First-principles data

formula; symmetry; case; functional; remark; result
Ba₃Mn₂Ge₄O₁₄; C2; -; HSE06; -; computed least direct gap 3.22 eV
MnSbSe₂; P2₁/m; -; r2SCAN+rVV10; -; "electrons per atom (filled shells, Se 4p) 4.6; band centre from the Fermi level (filled shells, Se 4p) -3.33 eV"
Zr₂VCo₂; Immm; -; r2SCAN; -; volume 15.8 Å³/atom
Gd2GeO5; Pnma; -; r2SCAN; -; "electron mass (along b) 0.47 m_e; electron mass (along c) 0.53 m_e; electron mass (along a) 0.60 m_e"
P4/nmm BaHI(001) on P42/mnm MgF2(100); -; -; r2SCAN+rVV10; -; "work of separation 0.375 J/m²; shortest distance across 3.01 Å; interface dipole -0.0255 eV"
MgPdPt2O6; Cmmm; Pd on Pt's site, in equilibrium with the phases into which the crystal would decompose; r2SCAN with HSE06 band edges; further charges may be stable; "formation energy with Fermi level at valence band top (charge 0) 0.41 eV; formation energy with Fermi level at valence band top (charge -1) 1.90 eV"
Bi₃AsS₆; P2₁/m; -; r2SCAN+rVV10; -; "exfoliation energy 43.7 meV/Å²; depth of a free layer's highest filled level below the vacuum's 5.559 eV; net moment of a free layer 0 μB per nm²; computed excess of a free layer's least direct gap over its band gap 0.02 eV; computed excess of a free layer's band gap over the crystal's 0.53 eV"
rhombohedral KIO₃; -; -; r2SCAN; -; highest polar longitudinal frequency 807 cm-1
tetragonal SrO₂ (001)/tetragonal GeO₂ (100) interface; -; -; r2SCAN+rVV10; -; "work of separation 0.315 J/m²; shortest distance across 2.53 Å; interface dipole -0.658 eV"
Ta₃S₂; Aem2; -; HSE06; -; computed band gap 0.00 eV
cubic AlF₃; -; -; r2SCAN; -; nearest neighbours (Al–F) 1.80 Å
BiInS3; Pnma; -; r2SCAN+rVV10; -; "nearest neighbours (In–S) 2.56 Å; nearest neighbours (Bi–S) 2.66 Å"